DFT results

DFT-PBEsol gives Au-site Ag (next to 8 Au and 6 Mg) in monoclinic SnAu4Mg2 (C2/m) (1 out of 24) a ΔE_sub of 0.13 eV.

DFT-r2SCAN predicts that Ge-site Pd (4-fold site) in rhombohedral Al6Ge5 (R-3c) (1 out of 20) has a ΔE_sub of 0.30 eV.

DFT (LDA) gives Si-site Ga (site 2 of 5) in orthorhombic SnSi5 (Cmc21) (1 out of 30) (remark: doubtful: it includes the strain energy of another functional's geometry) a ΔE_sub of 0.09 eV.

DFT-r2SCAN gives C-site B (6-fold site) in orthorhombic CsC (Pnma) (1 out of 16) a ΔE_sub of 2.23 eV.

r2SCAN+D4 predicts that Cd substituting for Ga in InGaS2 (I4/mcm) (1 in 8) has a ΔE_sub of 1.10 eV.

DFT-r2SCAN gives Hg-site Ga in tetragonal SnHgNa2Se4 (I-4) (1 out of 4) a ΔE_sub of -0.31 eV.

DFT-PBEsol gives Hf-site Zr in cubic HfK2PoO6 (Fm-3m) (1 out of 4) a ΔE_sub of 0.08 eV.

PET-OMat-S (machine-learned potential) predicts that Bi-site Se in tetragonal BiZnSrF (P4/nmm) (1 out of 8) has a ΔE_sub of -1.11 eV.

DFT-PBEsol predicts that Si-site Al in orthorhombic PtIrSi4 (Fddd) (1 out of 16) has a ΔE_sub of -0.49 eV.

DFT-PBEsol gives Se-site Te in monoclinic HgCu2GeS3Se (Cm) (1 out of 4) a ΔE_sub of 0.53 eV.

DFT-HSE06 gives Ag-site Co in monoclinic AgY2NaSe4 (P2/m) (1 out of 4) (remark: doubtful: it includes the strain energy of another functional's geometry) a ΔE_sub of -0.16 eV.

DFT-PBEsol predicts that Ge-site Al (next to 2 Si and 2 Sn) in monoclinic Sn3Ge2Si7 (Pm) (1 out of 4) has a ΔE_sub of 0.45 eV.

r2SCAN+rVV10 gives Ir substituting for Pt in SrPt2Cd4 (P42/mnm) (1 in 8) (remark: doubtful: it includes the strain energy of another functional's geometry) a ΔE_sub of 1.44 eV.

HSE06+D3(BJ) gives Hf-site Ta in trigonal TiZrHfTe6 (P3m1) (1 out of 4) a ΔE_sub of 1.83 eV.

SOGGA predicts that B-site C in rhombohedral TlSc3B (R-3m) (1 out of 7) (remark: doubtful: it includes the strain energy of another functional's geometry) has a ΔE_sub of -1.43 eV.

DFT-PBEsol predicts that Ti substituting for Mn in Mn2Pt9Sn (P4/mmm) (1 in 4) has a ΔE_sub of -2.49 eV.

DFT-HSE06 predicts that S-site As (next to 2 Hf and 1 Zr) in a sheet of ZrHfS2Se2 (1 out of 12) (remark: doubtful: it includes the strain energy of another functional's geometry) has a ΔE_sub of 2.99 eV.

DFT-HSE06 gives Bi-site Cd in a sheet of Bi2Sb2S3Te3 (1 out of 4) (remark: doubtful: it includes the strain energy of another functional's geometry) a ΔE_sub of -0.19 eV.

MS-PBEl gives Y substituting for Mo in MoIr3 (P63/mmc) (1 in 6) a ΔE_sub of 0.04 eV.

DFT-PBEsol gives Pt-site Fe in tetragonal SnPt2Y2 (P4/mbm) (1 out of 12) (remark: doubtful) a ΔE_sub of 2.67 eV.

DFT-r2SCAN predicts that O-site S (next to 4 V) in cubic V2Si2O7 (Fd-3m) (1 out of 28) (remark: doubtful) has a ΔE_sub of 5.58 eV.